## NaAcS2 (I4_1/amd)
r²SCAN+rVV10 results
volume of the conventional unit cell: 435.8 Å³
number of atoms in the cell: 16

## Cs2RbSrBr5 (P21/m)
r²SCAN results
volume of the conventional unit cell: 741.6 Å³
number of atoms in the cell: 18

## VCu3 (Pm-3m)
HSE06 results
volume of the conventional unit cell: 53.16 Å³
number of atoms in the cell: 4

## RbNa2Bi (Pmmn)
r²SCAN results
volume of the conventional unit cell (8 atoms): 307.9 Å³

## WCo2Al3 (P4/mmm)
LDA results
volume of the conventional unit cell (6 atoms): 73.58 Å³
volume per atom: 12.26 Å³

## celestite (SrSO4)
PBEsol results
volume of the conventional unit cell (Z = 4): 305.3 Å³

## MgFe2O4 (I4_1/amd)
SevenNet-0 (machine-learned potential) results
remark: doubtful
volume of the conventional unit cell: 312.6 Å³
number of formula units Z: 4

## Al6AsN5 (P31m)
r²SCAN results
volume of the conventional unit cell (Z = 1): 142.6 Å³

## TaZr3CN3 (Pmm2)
AM05 results
volume of the conventional unit cell (Z = 1): 92.75 Å³

## Ba4SbTe2 (I4_1/amd)
r²SCAN+rVV10 results
volume of the conventional unit cell (28 atoms): 1267 Å³
volume per atom: 45.26 Å³

## Cs2RuF6 (P-3m1)
BLYP results
volume of the conventional unit cell: 183.0 Å³
number of atoms in the cell: 9

## (SBr2)(POBr3) (P1)
r²SCAN+D4 results
volume of the conventional unit cell (8 atoms): 246.6 Å³